| Formula | Symmetry | System | Theory | Result |
|---|---|---|---|---|
| trigonal Ag2FeAlO4 | P-3m1 | - | r2SCAN+U | vibrational entropy (50 K) 12.8 J/(mol K); vibrational entropy (100 K) 44.0 J/(mol K); vibrational entropy (200 K) 108.0 J/(mol K); vibrational entropy (298 K) 163.2 J/(mol K); vibrational entropy (600 K) 284.0 J/(mol K); vibrational entropy (1000 K) 381.6 J/(mol K) |
| orthorhombic NbPd2 | Immm | uniaxially strained by +3% along [100] | PBEsol+DMFT | electronic heat capacity coefficient γ 4.596 mJ/(mol K²) |
| rhombohedral BiNbSe2 | R-3m | - | r2SCAN | energy above hull 123 meV/atom; cohesive energy 4.07 eV/atom; states at Fermi level 0.54 per eV per atom; unenhanced Sommerfeld coefficient 5.12 mJ/(mol K²); density 7.75 g/cm³; formation energy with spin-orbit coupling -0.637 eV/atom |
| trigonal HfZr2Co3(10-10) slab | P-3m1 | 3.8 Å slab | PBEsol+DMFT | electronic heat capacity coefficient γ 13.548 mJ/(mol K²) |